With r2SCAN+rVV10, we obtain for Li2CdSnS4 (C2) a unit cell volume of 741.1 Å³, a number of atoms in the cell of 32 and a volume per atom of 23.16 Å³.

With DFT (PBE), we obtain for potassium nickel zirconium oxide (K2NiZrO4) (F-43m, cubic) a unit cell volume (Z = 4) of 697.5 Å³.

Calculations on ScCu2Ga4 (R-3m) with DFT (r2SCAN) yield a unit cell volume (hexagonal axes, Z = 3) of 330.6 Å³.

With DFT (r2SCAN), we obtain for titanium tantalum tin carbide (Ti6Ta3Sn4C6) (R-3m, rhombohedral) a unit cell volume (hexagonal axes) of 803.7 Å³, a number of atoms in the cell of 57 and a volume per atom of 14.10 Å³.

With SevenNet-0 (machine-learned potential), we obtain for the Y-Pt-Zn compound Y3PtZn2 (P-3m1, trigonal) a unit cell volume (6 atoms) of 134.0 Å³ and a volume per atom of 22.33 Å³.

Calculations on Mg3LaY2Zn6In3 (C2) with DFT (PBEsol) yield a unit cell volume of 627.8 Å³ and a number of atoms in the cell of 30.

With hybrid DFT (HSE06), we obtain for Ga3AlP2SbAs (P1) a unit cell volume of 367.1 Å³, a number of formula units Z of 2 and a volume per atom of 22.94 Å³.

With DFT (PBE), we obtain for Pd2GeSi (Pmn2_1, orthorhombic) a unit cell volume of 126.5 Å³ and a number of formula units Z of 2.

Calculations on Ba2Ag5GaAl4 (Amm2) with DFT (r2SCAN) yield a unit cell volume of 530.4 Å³ and a number of formula units Z of 2.

With rev-vdW-DF2, we obtain for ZrSSe (P-3m1, trigonal) a unit cell volume of 142.4 Å³ and a number of atoms in the cell of 6.

Calculations on 1T'-MoTe2 with DFT-LDA yield a unit cell volume (12 atoms) of 297.4 Å³.

Calculations on beryllium phosphide (BeP) (C2/m, monoclinic) with PET-OMat-S+D3(BJ) (machine-learned potential) yield a unit cell volume of 113.7 Å³ and a number of atoms in the cell of 8.